HSE06+D3 gives HgCdTeSe (space group R3m) a unit cell volume (hexagonal axes) of 367.2 Å³ and a number of formula units Z of 3.

rev-vdW-DF2 gives PdMoTe4 (space group No. 10) a unit cell volume of 153.2 Å³, a number of formula units Z of 1 and a volume per atom of 25.53 Å³.

optB88-vdW predicts that Hg (space group No. 139) has a unit cell volume (2 atoms) of 57.84 Å³.

MACE-MPA-0 (machine-learned potential) predicts that WZrO4 (space group No. 123) has a unit cell volume of 66.01 Å³, a number of formula units Z of 1 and a volume per atom of 11.00 Å³.

DFT-LDA predicts that VTiCN (space group P4/mmm) has a unit cell volume (Z = 1) of 35.56 Å³ and a volume per atom of 8.890 Å³.

hybrid DFT (HSE06) gives BaSrHfSnO6 (space group F-43m) a unit cell volume of 558.0 Å³ and a number of atoms in the cell of 40.

r²SCAN+D3(BJ) predicts that BiSbSeTe2 (space group P1) has a unit cell volume of 320.9 Å³ and a number of atoms in the cell of 10.

DFT (r2SCAN) predicts that Li2LuScCO2 (space group P21/m) has a unit cell volume (Z = 2) of 153.7 Å³ and a volume per atom of 10.98 Å³.

GFN1-xTB (tight binding) gives rock-salt TiC (space group Fm-3m) a unit cell volume of 78.38 Å³ and a number of formula units Z of 4.

r²SCAN+rVV10 gives Sr2Ag2SeSF2 (space group No. 160) a unit cell volume (hexagonal axes, 24 atoms) of 492.2 Å³.

PET-OMat-S (machine-learned potential) predicts that YGa3 (space group No. 139) has a unit cell volume (Z = 8) of 639.8 Å³.

r²SCAN+rVV10 predicts that ScAgCdP2 (space group No. 156) has a unit cell volume of 95.65 Å³ and a number of formula units Z of 1.

DFT (PBE) gives TiOsTe (space group No. 216) a unit cell volume of 234.9 Å³ and a number of atoms in the cell of 12.

r²SCAN+rVV10 predicts that Be11SiB2C4 (space group No. 59) has a unit cell volume (Z = 2) of 263.9 Å³.

DFT (r2SCAN) predicts that Ni2Zr3S6 (space group R3) has a unit cell volume (hexagonal axes) of 608.2 Å³ and a number of formula units Z of 3.

r²SCAN+rVV10 gives Zr2NiP (space group No. 38) a unit cell volume (8 atoms) of 132.5 Å³ and a volume per atom of 16.56 Å³.

DFT (PBEsol) gives Hf3VO8 (space group No. 6) a unit cell volume of 229.7 Å³ and a number of atoms in the cell of 12.

MACE-MPA-0 (machine-learned potential) predicts that Tl2O6BrCl (space group No. 160) (remark: doubtful: it relaxed to a cell whose proportions differ from the given one's by over 8%) has a unit cell volume (hexagonal axes) of 601.2 Å³, a number of formula units Z of 3 and a volume per atom of 20.04 Å³.

GAM predicts that MgPd3Ag2 (space group No. 164) has a unit cell volume of 103.5 Å³ and a number of formula units Z of 1.

HISS predicts that Sr2NaLaIr (space group No. 123) has a unit cell volume of 203.8 Å³, a number of formula units Z of 1 and a volume per atom of 40.77 Å³.

BKS (force field) gives orthorhombic tridymite (SiO2) (space group No. 20) a unit cell volume of 355.4 Å³ and a number of atoms in the cell of 24.

DFT (r2SCAN) gives Li4La3Ge4 (space group No. 71) a unit cell volume of 473.7 Å³ and a number of atoms in the cell of 22.

DFT (r2SCAN) gives CuZnN (space group No. 216) a unit cell volume (12 atoms) of 130.9 Å³.

DFT (r2SCAN) predicts that Ag4AuZn10 (space group No. 12) has a unit cell volume (30 atoms) of 485.1 Å³.